DFT results

compound & space group & method & result \\
\hline
orthorhombic praseodymium scandium oxide & Pnma, orthorhombic & SCAN & unit-cell volume (Z = 4) 260.8 Å³ \\
Ta2Mn3Fe & P63/mmc & r²SCAN & unit-cell volume 163.0 Å³; number of formula units Z 2; volume per atom 13.58 Å³ \\
FeNb2O6 & P1 & r²SCAN+U & unit-cell volume 102.3 Å³; number of atoms in the cell 9 \\
tetragonal Bi$_7$FeGa$_{16}$S$_{32}$ & I4, tetragonal & r²SCANh & unit-cell volume 2743 Å³; number of formula units Z 2; volume per atom 24.49 Å³ \\
rhombohedral ReTi$_3$W & R3m, rhombohedral & r²SCAN & unit-cell volume (hexagonal axes) 238.7 Å³; number of formula units Z 3 \\
Ba5PdAu & C2/c & r²SCAN & unit-cell volume 1418 Å³; number of atoms in the cell 28; volume per atom 50.64 Å³ \\
rhombohedral B$_6$Nb$_2$W & R$\bar{3}$m, rhombohedral & r²SCAN & unit-cell volume (hexagonal axes, Z = 3) 244.7 Å³ \\
monoclinic Ga$_6$Mn$_5$ & C2/m, monoclinic & r²SCAN & unit-cell volume 330.7 Å³; number of atoms in the cell 22 \\